We ran r²SCAN+U on Li₅WBr₈ [Cmmm, no. 65] and found that its sizes of spin moments (with spin-orbit coupling, W) is 2.08 μB.
When NaReO₂F₂ [Cmcm, no. 63] is calculated with r2SCAN, the sizes of spin moments (with spin-orbit coupling, Re) is 0.25 μB.
When Fe2Pd9Au [P4/mmm] is calculated with r2SCAN, the sizes of spin moments (with spin-orbit coupling, Fe) is 3.55 μB and the net spin moment (with spin-orbit coupling) is 9.47 μB per formula unit.
When MnAl₂Te₄ [I4̄2m, no. 121] is calculated with r²SCAN+rVV10, the sizes of spin moments (with spin-orbit coupling, Mn) is 4.35 μB.
We ran r²SCAN+U on PbFeO3 [R-3] and found that its sizes of spin moments (with spin-orbit coupling, Fe) is 3.92 μB and its net spin moment (with spin-orbit coupling) is 4.10 μB per formula unit.
When Cu₂MnPaO₆ [P1, no. 1] is calculated with r²SCAN+U, the sizes of spin moments (with spin-orbit coupling, Cu) is 0.66 μB and the sizes of spin moments (with spin-orbit coupling, Mn) is 3.32 μB.
When Tl₂AgNpCl₈ [P2/m, no. 10] is calculated with r²SCAN+U, the sizes of spin moments (with spin-orbit coupling, Ag) is 0.00 μB and the sizes of spin moments (with spin-orbit coupling, Np) is 2.73 μB.
We ran r2SCAN on Ni₃Pt [Cmmm, no. 65] and found that its sizes of spin moments (with spin-orbit coupling, Ni) is 0.86 μB, its sizes of spin moments (with spin-orbit coupling, Pt) is 0.33 μB and its net spin moment (with spin-orbit coupling) is 2.69 μB per formula unit.
When Y2TiAu3Al4 [P-4m2] is calculated with r2SCAN, the sizes of spin moments (with spin-orbit coupling, Ti) is 0.76 μB.
When CsNpSe₃ [Pm3̄m, no. 221] is calculated with r²SCAN+rVV10, the sizes of spin moments (with spin-orbit coupling, Np) is 2.48 μB and the net spin moment (with spin-orbit coupling) is 1.90 μB per formula unit.
We ran r2SCAN on ScZrAu2 [P4/mmm] and found that its sizes of spin moments (with spin-orbit coupling, Zr) is 0.48 μB and its net spin moment (with spin-orbit coupling) is 0.77 μB per formula unit.
When HfZrFeIr [F4̄3m, no. 216] is calculated with r2SCAN, the sizes of spin moments (with spin-orbit coupling, Hf) is 0.23 μB, the sizes of spin moments (with spin-orbit coupling, Zr) is 0.25 μB, the sizes of spin moments (with spin-orbit coupling, Fe) is 1.88 μB, the sizes of spin moments (with spin-orbit coupling, Ir) is 0.17 μB and the net spin moment (with spin-orbit coupling) is 1.06 μB per formula unit.
We ran r2SCAN on K₄ReO₅ [I4, no. 79] and found that its sizes of spin moments (with spin-orbit coupling, Re) is 0.33 μB and its net spin moment (with spin-orbit coupling) is 0.96 μB per formula unit.
When TlMnFeCl₅ [P1̄, no. 2] is calculated with r²SCAN+U+rVV10, the sizes of spin moments (with spin-orbit coupling, Mn) is 4.46 μB and the sizes of spin moments (with spin-orbit coupling, Fe) is 3.49 μB.
We ran r2SCAN on Ta₂Fe₃Sn [P6₃/mmc, no. 194] and found that its sizes of spin moments (with spin-orbit coupling, Ta) is 0.18 μB and its sizes of spin moments (with spin-orbit coupling, Fe) is 2.50 μB.
We ran r2SCAN on Ba₃MgPu₂O₉ [P3̄m1, no. 164] and found that its sizes of spin moments (with spin-orbit coupling, Pu) is 2.56 μB.
We ran r²SCAN+rVV10 on Ce₂PuI₆ [C2/m, no. 12] and found that its sizes of spin moments (with spin-orbit coupling, Ce) is 1.48 μB, its sizes of spin moments (with spin-orbit coupling, Pu) is 5.27 μB and its net spin moment (with spin-orbit coupling) is 9.83 μB per formula unit.
We ran r²SCAN+U on NaLi2CeI6 [R3] and found that its sizes of spin moments (with spin-orbit coupling, Ce) is 1.02 μB and its net spin moment (with spin-orbit coupling) is 0.99 μB per formula unit.
We ran r²SCAN+rVV10 on RbBeTiTe3 [P21/m] and found that its sizes of spin moments (with spin-orbit coupling, Ti) is 0.91 μB and its net spin moment (with spin-orbit coupling) is 1.00 μB per formula unit.
We ran r²SCAN+rVV10 on CuMnGaTe₄ [P4₁22, no. 91] and found that its sizes of spin moments (with spin-orbit coupling, Mn) is 3.70 μB and its net spin moment (with spin-orbit coupling) is 3.21 μB per formula unit.
When K₂NpSnBr₈ [P2/m, no. 10] is calculated with r²SCAN+U, the sizes of spin moments (with spin-orbit coupling, Np) is 2.85 μB and the net spin moment (with spin-orbit coupling) is 2.88 μB per formula unit.
We ran r²SCAN+U on CsAcCoO₄ [P2₁/m, no. 11] and found that its sizes of spin moments (with spin-orbit coupling, Co) is 2.93 μB and its sizes of spin moments (with spin-orbit coupling, O) is 0.38 μB.
When Ca₃In₂NpN₆ [C2/m, no. 12] is calculated with r2SCAN, the sizes of spin moments (with spin-orbit coupling, Np) is 1.09 μB.
We ran r2SCAN on SrGaOsO6 [P312] and found that its sizes of spin moments (with spin-orbit coupling, Os) is 0.34 μB.